Calculated properties

Calculations on Mn4FeCoNi2 [Pmmm] (1 + 1 superlattice) with PBEsol+DMFT yield an electronic heat capacity coefficient γ of 88.24 mJ/(mol K²).